Simulation summary

| Compound | Symmetry | System | Theory | Remark | Result |
|---|---|---|---|---|---|
| Y2MgMoO6 | Pmmn | - | r2SCAN+U | - | cell volume per atom 13 Å³ per atom |
| ScSn2 | I41/amd | - | DFT-r2SCAN | - | heat of formation -0.5 eV atom⁻¹ |
| alpha-AgF2 | Pbca | (100) surface, ending in half a plane of Ag over F, from the bulk band edges | DFT-HSE06 | - | conduction band minimum below the vacuum level 5.9 eV |
| InGa2AlP4 | Cm | - | DFT-r2SCAN | - | frequency of the lowest Γ-point optical mode (negative values denote imaginary frequencies) 70.49 cm⁻¹; average high-frequency dielectric constant 8.899; directionally averaged long-wavelength refractive index 2.983 |
| Na3MoO3F3 | R3 | at 300 K | DFT-r2SCAN | - | frequency below which phonons contribute 50% of κ_L 55 cm⁻¹; frequency below which phonons contribute 90% of κ_L 180 cm⁻¹ |
| silver metagermanate | P212121 | - | r2SCAN + spin-orbit coupling | The undoped crystal's own electrons and holes change the coefficient by 10 μV/K or more up to 10¹⁹ per cm³ at 600 K and up to 10²⁰ at 900 K, and the second set's often at heavier doping and lower temperature too. Those values, of which some even have their sign reversed, hang on the gap, and on giving electrons and holes the same relaxation time. r2SCAN usually makes a gap too narrow. HSE06 gives these bands a gap of 1.29 eV | undoped thermopower at 600 K with ∇T along a -270 uV/K; undoped thermopower at 900 K with ∇T along a -230 uV/K; thermoelectric power of the undoped crystal parallel to the b axis at 600 K -218 uV/K; thermoelectric power of the undoped crystal parallel to the b axis at 900 K -202 uV/K |
| Cr2ZrSe4 | C2/m | - | DFT-r2SCAN | - | principal component of the electric field gradient at the chromium site -0.46 ×10²¹ V/m²; EFG asymmetry parameter η at the Cr site 0.54; magnitude of the Cr quadrupole coupling constant 1.65 MHz; frequency of the uppermost Cr NQR line 0.867 MHz; principal component of the electric field gradient at the zirconium site -2.47 ×10²¹ V/m²; EFG asymmetry parameter η at the Zr site 0.63 |
| crystalline Os3Pd gate electrode on a-ZrO2 | - | - | r2SCAN with HSE06 band edges | a learned potential made the glass; doubtful | p-type Schottky barrier height 3.22 eV |
| LiAgS | F-43m | - | DFT-HSE06 | - | calculated direct band gap 1.044 eV |
| Y2CoRhC | P4/mmm | - | DFT-r2SCAN | - | shortest Co–C bond length 1.79 Å; shortest Y–C bond length 2.47 Å; shortest Y–Rh bond length 3.05 Å |
| LiHgVO4 | P-421m | - | DFT-HSE06 | - | calculated E_gap 3.9 eV |
| Ca3Si2 | P4/mbm | - | DFT-r2SCAN | - | volume magnetization μ_0M 0.047 T; spin polarization P at the Fermi energy 58 % |
| Y4SiTeS2 | P2/m | - | DFT-r2SCAN | - | unscreened Drude plasma energy 3.71 eV; smallest eigenvalue of the unscreened plasma frequency tensor 2.93 eV; lowest plasmon frequency 16.86 eV; solar energy absorption of an opaque layer 58 %; T_lum (film thickness 10 nm) 50 %; energy width ΔE of the hyperbolic window 0.00 eV |
| ScZrPt2Sn2 | R3m | - | DFT-r2SCAN | - | cell volume per atom 22 Å³ per atom |
| C14H14Cu2I2N4 | C2/c | - | r2SCAN+rVV10 shifted to the HSE06 gap | - | calculated absorption onset energy minus bandgap 0.02 eV; lowest photon energy with direct absorption coefficient α_dir ≥ 10 μm⁻¹ 2.19 eV; direct optical absorption coefficient α at λ = 589 nm 0.00 per μm; ideal PCE at 0.5 μm absorber thickness (direct transitions only) 20.0 % |
| TaNb3V4O20 | Pm | - | r2SCAN shifted to the HSE06 gap | - | RI at 589 nm (vibration direction 16° from a) 2.19; refractive index (589 nm, 16° from c) 2.20; index of refraction along b at a wavelength of 589 nm 2.21 |